{"formula": "Ni7Co", "sg": "R-3m", "case": "on the lattice of Mn7Co", "xc": "SevenNet-0 (machine-learned potential)", "elastic stiffness constant C11 [GPa]": 321.4, "elastic stiffness constant C12 [GPa]": 149.8, "elastic stiffness constant C13 [GPa]": 93.03, "elastic stiffness constant C33 [GPa]": 364.0, "elastic stiffness constant C44 [GPa]": 29.91}
{"formula": "PdTi7Ge4", "sg": "P-3m1", "xc": "MACE-MPA-0 (machine-learned potential)", "elastic stiffness constant C11 [GPa]": 210.4, "elastic stiffness constant C12 [GPa]": 176.7, "elastic stiffness constant C13 [GPa]": 79.87, "elastic stiffness constant C33 [GPa]": 264.9, "elastic stiffness constant C44 [GPa]": 22.62}
{"formula": "Ag2Co2TiSe6", "sg": "P-31m", "xc": "MACE-MPA-0 (machine-learned potential)", "elastic stiffness constant C11 [GPa]": 79.89, "elastic stiffness constant C12 [GPa]": 45.80, "elastic stiffness constant C13 [GPa]": 48.98, "elastic stiffness constant C33 [GPa]": 68.49, "elastic stiffness constant C44 [GPa]": -2.18}
{"formula": "trigonal Ni2CoTa3Si3", "sg": "P3m1, no. 156", "xc": "SevenNet-0 (machine-learned potential)", "elastic stiffness constant C11 [GPa]": 191.3, "elastic stiffness constant C12 [GPa]": 138.7, "elastic stiffness constant C13 [GPa]": 147.6, "elastic stiffness constant C33 [GPa]": 213.6, "elastic stiffness constant C44 [GPa]": -21.75}
{"formula": "In2Ga5N6Sb", "sg": "R3m", "xc": "PET-OMat-S (machine-learned potential)", "elastic stiffness constant C11 [GPa]": 195.2, "elastic stiffness constant C12 [GPa]": 70.41, "elastic stiffness constant C13 [GPa]": 22.42, "elastic stiffness constant C33 [GPa]": 126.6, "elastic stiffness constant C44 [GPa]": -0.06}
{"formula": "tetragonal NaBH4", "sg": "P42/nmc, no. 137", "xc": "r2SCANh", "remark": "in the model cell's axes, which needn't be the real crystal's", "elastic stiffness constant C11 [GPa]": 44.1, "elastic stiffness constant C12 [GPa]": 7.5, "elastic stiffness constant C13 [GPa]": 12.1, "elastic stiffness constant C33 [GPa]": 49.2, "elastic stiffness constant C44 [GPa]": 9.9, "elastic stiffness constant C66 [GPa]": 8.7}
{"formula": "rhombohedral MgSrAsCl", "sg": "R3m, no. 160", "xc": "PET-OMat-S (machine-learned potential)", "remark": "doubtful: the cell is unstable against strain in DFT", "elastic stiffness constant C11 [GPa]": 62.80, "elastic stiffness constant C12 [GPa]": 13.35, "elastic stiffness constant C13 [GPa]": 1.33, "elastic stiffness constant C33 [GPa]": 15.82, "elastic stiffness constant C44 [GPa]": -3.88}
{"formula": "tetragonal BiNbO5", "sg": "P4/n, no. 85", "xc": "PET-OMat-S (machine-learned potential)", "remark": "doubtful: the cell is unstable against strain in DFT", "elastic stiffness constant C11 [GPa]": 63.45, "elastic stiffness constant C12 [GPa]": 62.86, "elastic stiffness constant C13 [GPa]": 34.94, "elastic stiffness constant C33 [GPa]": 117.9, "elastic stiffness constant C44 [GPa]": 15.55}
{"formula": "tetragonal PdSi", "sg": "P4/nmm, no. 129", "xc": "SevenNet-0 (machine-learned potential)", "elastic stiffness constant C11 [GPa]": 122.0, "elastic stiffness constant C12 [GPa]": 142.4, "elastic stiffness constant C13 [GPa]": 152.8, "elastic stiffness constant C33 [GPa]": 302.5, "elastic stiffness constant C44 [GPa]": -27.49}
{"formula": "cubic InLi", "sg": "Fd-3m, no. 227", "xc": "BLYP", "remark": "from a calculation that gave no moduli", "elastic stiffness constant C11 [GPa]": 24.3, "elastic stiffness constant C12 [GPa]": 27.4, "elastic stiffness constant C13 [GPa]": 27.4, "elastic stiffness constant C33 [GPa]": 24.3, "elastic stiffness constant C44 [GPa]": 15.0, "elastic stiffness constant C66 [GPa]": 15.0, "experimental value": "C11 = 55.89 GPa (single crystal, 293 K, ultrasonic), C12 = 41.69 GPa (single crystal, 293 K, ultrasonic), C44 = 26.66 GPa (single crystal, 293 K, ultrasonic)"}